Computed values

compound & space group & system & functional & result \\
\hline
Co2Zn3Ga7 & C2/c & - & r2SCAN & calculated band gap 0.00 eV \\
NbZrW & #74 & - & r2SCAN+SOC & average volume per atom 19.3 A^3/atom \\
Nb2PtAl3 & #194 & in the Nb2NiAl3 lattice & HSE06 & near-Fermi-level density of states (DOS, window half-width ≈ 0.4 eV) 0.250 states/eV per atom \\
Nb6RuPd & #139 & - & r2SCAN & DOS at the Fermi level 0.86 per eV per atom \\